When LiH2I (P21/m) (-0.75% biaxial strain in the (001) plane) is calculated with rev-vdW-DF2, the d_max from H to its first coordination shell is 0.766 Å and the εzz (z normal to the (001) plane) is 0.964 %.